Q: What does r2SCAN+D3(BJ)-ATM give for Ag1 C4 In1 N4 (No. 215)?
A: The unit cell volume is 260.1 Å³ and the number of formula units Z is 1.

Task: estimate the HSE06 hybrid DFT result for Cu3 Ni2 Pt1 (No. 187).
Answer: conventional cell volume 73.36 Å³ and number of atoms in the cell 6